At the r2SCAN meta-GGA level, Rh4MnSc3 in No. 166 shows an ωp of 4.24 eV, a vF,rms of 6.78 ×10⁵ m/s, an electrical resistivity times electron MFP of 19.7 ×10⁻¹⁶ Ω m², a lowest plasma frequency ωp of 4.17 eV, a plasma frequency along the direction where it is highest of 4.27 eV and a ρλ along the most favorable axis of 19.4 ×10⁻¹⁶ Ω m².
At the r2SCAN meta-GGA level, Cu2Pd5Ta in No. 139 shows an ωp of 3.34 eV, a vF,rms of 4.42 ×10⁵ m/s, an electrical resistivity times electron MFP of 21.4 ×10⁻¹⁶ Ω m², a lowest plasma frequency ωp of 3.16 eV, a plasma frequency along the direction where it is highest of 3.68 eV and a ρλ along the most favorable axis of 21.3 ×10⁻¹⁶ Ω m².
According to r2SCAN meta-GGA, Sc2PdGe2 in P4/mbm has an ωp of 2.90 eV, a vF,rms of 3.10 ×10⁵ m/s, an electrical resistivity times electron MFP of 19.9 ×10⁻¹⁶ Ω m², a lowest plasma frequency ωp of 2.76 eV, a plasma frequency along the direction where it is highest of 3.15 eV and a ρλ along the most favorable axis of 15.5 ×10⁻¹⁶ Ω m².
According to r2SCAN meta-GGA, Ru5ZnSi4 in P4/mmm has an ωp of 5.22 eV, a vF,rms of 6.77 ×10⁵ m/s, an electrical resistivity times electron MFP of 13.9 ×10⁻¹⁶ Ω m², a lowest plasma frequency ωp of 3.05 eV, a plasma frequency along the direction where it is highest of 6.02 eV and a ρλ along the most favorable axis of 10.6 ×10⁻¹⁶ Ω m².
At the r2SCAN meta-GGA level, NiCoFe14 in No. 65 shows an ωp of 5.89 eV, a vF,rms of 5.38 ×10⁵ m/s, an electrical resistivity times electron MFP of 10.2 ×10⁻¹⁶ Ω m², a lowest plasma frequency ωp of 5.75 eV, a plasma frequency along the direction where it is highest of 5.97 eV and a ρλ along the most favorable axis of 8.92 ×10⁻¹⁶ Ω m².
According to r2SCAN+U, SnFeCaSrO6 in No. 216 has an ωp of 2.04 eV, a vF,rms of 3.65 ×10⁵ m/s, an electrical resistivity times electron MFP of 48.2 ×10⁻¹⁶ Ω m² and a spin polarization of the current of 100 %.
At the r2SCAN meta-GGA level, Zn2PdSc in No. 225 shows an ωp of 5.34 eV, a vF,rms of 6.71 ×10⁵ m/s and an electrical resistivity times electron MFP of 11.8 ×10⁻¹⁶ Ω m².
At the r2SCAN+rVV10 level, Mn4CsS8 in No. 166 shows an ωp of 1.43 eV, a vF,rms of 2.66 ×10⁵ m/s, an electrical resistivity times electron MFP of 69.2 ×10⁻¹⁶ Ω m², a lowest plasma frequency ωp of 0.30 eV, a plasma frequency along the direction where it is highest of 1.74 eV and a ρλ along the most favorable axis of 47.0 ×10⁻¹⁶ Ω m².
At the r2SCAN+rVV10 level, PtLa4Te3 in No. 65 shows an ωp of 2.26 eV, a vF,rms of 3.13 ×10⁵ m/s, an electrical resistivity times electron MFP of 33.1 ×10⁻¹⁶ Ω m², a lowest plasma frequency ωp of 1.52 eV, a plasma frequency along the direction where it is highest of 2.67 eV and a ρλ along the most favorable axis of 24.6 ×10⁻¹⁶ Ω m².
According to r2SCAN+rVV10, NiLa2As in No. 63 has an ωp of 2.56 eV, a vF,rms of 3.40 ×10⁵ m/s, an electrical resistivity times electron MFP of 27.3 ×10⁻¹⁶ Ω m², a lowest plasma frequency ωp of 0.94 eV, a plasma frequency along the direction where it is highest of 3.48 eV and a ρλ along the most favorable axis of 15.0 ×10⁻¹⁶ Ω m².
According to r2SCAN meta-GGA, IrFe2Ge in No. 216 has an ωp of 5.56 eV, a vF,rms of 5.27 ×10⁵ m/s, an electrical resistivity times electron MFP of 10.4 ×10⁻¹⁶ Ω m² and a spin polarization of the current of 74 %.
At the r2SCAN meta-GGA level, LiRhAl2 in Fm-3m shows an ωp of 7.39 eV, a vF,rms of 8.99 ×10⁵ m/s and an electrical resistivity times electron MFP of 8.32 ×10⁻¹⁶ Ω m².
At the r2SCAN meta-GGA level, MgTi4AlN2 in P-6m2 shows an ωp of 2.44 eV, a vF,rms of 2.60 ×10⁵ m/s, an electrical resistivity times electron MFP of 23.9 ×10⁻¹⁶ Ω m², a lowest plasma frequency ωp of 1.41 eV, a plasma frequency along the direction where it is highest of 2.82 eV and a ρλ along the most favorable axis of 18.8 ×10⁻¹⁶ Ω m².
According to r2SCAN meta-GGA, InCu6Ge in No. 187 has an ωp of 7.32 eV, a vF,rms of 9.52 ×10⁵ m/s, an electrical resistivity times electron MFP of 9.15 ×10⁻¹⁶ Ω m², a lowest plasma frequency ωp of 7.16 eV, a plasma frequency along the direction where it is highest of 7.64 eV and a ρλ along the most favorable axis of 8.55 ×10⁻¹⁶ Ω m².
According to r2SCAN meta-GGA, LaAu2Sn in P63/mmc has an ωp of 4.21 eV, a vF,rms of 5.66 ×10⁵ m/s, an electrical resistivity times electron MFP of 17.0 ×10⁻¹⁶ Ω m², a lowest plasma frequency ωp of 2.78 eV, a plasma frequency along the direction where it is highest of 4.77 eV and a ρλ along the most favorable axis of 13.6 ×10⁻¹⁶ Ω m².
According to r2SCAN meta-GGA, MgPtTe in F-43m has an ωp of 2.55 eV, a vF,rms of 6.13 ×10⁵ m/s and an electrical resistivity times electron MFP of 48.9 ×10⁻¹⁶ Ω m².
According to r2SCAN meta-GGA, Al3GaZn4Ca2 in No. 115 has an ωp of 6.16 eV, a vF,rms of 9.04 ×10⁵ m/s, an electrical resistivity times electron MFP of 12.1 ×10⁻¹⁶ Ω m², a lowest plasma frequency ωp of 5.81 eV, a plasma frequency along the direction where it is highest of 6.32 eV and a ρλ along the most favorable axis of 11.4 ×10⁻¹⁶ Ω m².
According to r2SCAN meta-GGA, Al2NiHo in No. 63 has an ωp of 3.98 eV, a vF,rms of 5.24 ×10⁵ m/s, an electrical resistivity times electron MFP of 17.3 ×10⁻¹⁶ Ω m², a lowest plasma frequency ωp of 3.14 eV, a plasma frequency along the direction where it is highest of 4.83 eV and a ρλ along the most favorable axis of 11.9 ×10⁻¹⁶ Ω m².
At the r2SCAN meta-GGA level, Pd5Ba12O2 in No. 12 shows an ωp of 1.51 eV, a vF,rms of 2.98 ×10⁵ m/s, an electrical resistivity times electron MFP of 68.5 ×10⁻¹⁶ Ω m², a lowest plasma frequency ωp of 1.02 eV, a plasma frequency along the direction where it is highest of 1.82 eV and a ρλ along the most favorable axis of 48.7 ×10⁻¹⁶ Ω m².
According to r2SCAN meta-GGA, ZnRuHf6 in No. 139 has an ωp of 2.94 eV, a vF,rms of 3.15 ×10⁵ m/s, an electrical resistivity times electron MFP of 19.2 ×10⁻¹⁶ Ω m², a lowest plasma frequency ωp of 2.83 eV, a plasma frequency along the direction where it is highest of 2.99 eV and a ρλ along the most favorable axis of 18.1 ×10⁻¹⁶ Ω m².
According to r2SCAN meta-GGA, Ni2LaBaP2 in No. 164 has an ωp of 3.52 eV, a vF,rms of 5.33 ×10⁵ m/s, an electrical resistivity times electron MFP of 21.6 ×10⁻¹⁶ Ω m², a lowest plasma frequency ωp of 1.30 eV, a plasma frequency along the direction where it is highest of 4.21 eV and a ρλ along the most favorable axis of 15.1 ×10⁻¹⁶ Ω m².
According to r2SCAN meta-GGA, VB3 in C2/m has an ωp of 3.09 eV, a vF,rms of 3.92 ×10⁵ m/s, an electrical resistivity times electron MFP of 22.3 ×10⁻¹⁶ Ω m², a lowest plasma frequency ωp of 2.25 eV, a plasma frequency along the direction where it is highest of 3.99 eV and a ρλ along the most favorable axis of 15.1 ×10⁻¹⁶ Ω m².
According to r2SCAN meta-GGA, Pt2Ru in No. 139 has an ωp of 6.68 eV, a vF,rms of 4.50 ×10⁵ m/s, an electrical resistivity times electron MFP of 5.49 ×10⁻¹⁶ Ω m², a lowest plasma frequency ωp of 5.21 eV, a plasma frequency along the direction where it is highest of 7.31 eV and a ρλ along the most favorable axis of 4.59 ×10⁻¹⁶ Ω m².
According to r2SCAN meta-GGA, Sc2CrAuC in P4/mmm has an ωp of 3.65 eV, a vF,rms of 4.66 ×10⁵ m/s, an electrical resistivity times electron MFP of 19.0 ×10⁻¹⁶ Ω m², a lowest plasma frequency ωp of 3.18 eV, a plasma frequency along the direction where it is highest of 4.46 eV and a ρλ along the most favorable axis of 12.2 ×10⁻¹⁶ Ω m².